DFT results

At the r²SCAN level, cubic TiMn2Co (F-43m, #216) shows a cell volume V (Z = 4) of 214.7 Å³.
According to DFT-LDA, GeVCSn (P3m1) (remark: doubtful) has a cell volume V of 70.70 Å³ and a number of atoms in the cell of 4.
According to HSE, orthorhombic V3AlN (Cmcm, #63) has a cell volume V of 233.5 Å³ and a number of formula units Z of 4.
According to GGA-PBEsol, orthorhombic Ti2NiP2 (Pmn21, #31) has a cell volume V of 137.6 Å³ and a number of formula units Z of 2.
According to rev-vdW-DF2, tetragonal ZrPt2Ni (I4/mmm, #139) has a cell volume V of 123.2 Å³, a number of formula units Z of 2 and a volume per atom of 15.40 Å³.
According to GGA-PBE, Ga2NP (P3m1) has a cell volume V of 64.56 Å³ and a number of atoms in the cell of 4.
At the r2SCAN+rVV10 level, tetragonal Li2MgSnSe4 (I-4, #82) shows a cell volume V of 406.4 Å³ and a number of formula units Z of 2.
At the r²SCAN level, monoclinic NbOBrCl (C2/c, #15) shows a cell volume V of 738.9 Å³ and a number of formula units Z of 8.
At the GGA-PBEsol level, rhombohedral AlAg (R-3m, #166) shows a cell volume V (hexagonal axes, 6 atoms) of 97.17 Å³ and a volume per atom of 16.19 Å³.
At the r²SCAN level, Ra2CuSi2O7 (P-421m) shows a cell volume V of 384.7 Å³ and a number of formula units Z of 2.
At the GGA-PBEsol level, trigonal Ni5Bi3In4 (P3m1, #156) shows a cell volume V of 238.0 Å³ and a number of formula units Z of 1.
At the optB88-vdW level, orthorhombic Sr2SnS3F2 (Pnma, #62) shows a cell volume V of 673.3 Å³ and a number of formula units Z of 4.
At the SG4 level, monoclinic AgSbS (C2/m, #12) (remark: doubtful: it relaxed to a cell whose proportions differ from the given one's by over 8%) shows a cell volume V of 266.5 Å³ and a number of atoms in the cell of 12.
At the HSE level, monoclinic Mn(SeO3)2 (P21/c, #14) shows a cell volume V (18 atoms) of 254.2 Å³ and a volume per atom of 14.12 Å³.
According to MACE-MPA-0 (machine-learned potential), Mo2W3 (C2/m) has a cell volume V of 158.9 Å³ and a number of atoms in the cell of 10.
At the PET-OMat-S+D3(BJ) (machine-learned potential) level, orthorhombic CBrN (Pmmn, #59) shows a cell volume V (Z = 2) of 133.0 Å³.